## PbGe4SiN8 (C2/m)
rev-vdW-DF2 results
unit cell volume: 306.9 Å³
number of formula units Z: 2

## VFeSb (F4̄3m, No. 216)
DFT (PBEsol) results
unit cell volume (12 atoms): 187.8 Å³
volume per atom: 15.65 Å³

## NbRu (R-3m)
PW91 results
unit cell volume (hexagonal axes): 96.61 Å³
number of atoms in the cell: 6

## LaAgOS (P4/nmm, No. 129)
PET-MAD-S 1.6 (machine-learned potential) results
unit cell volume (8 atoms): 149.8 Å³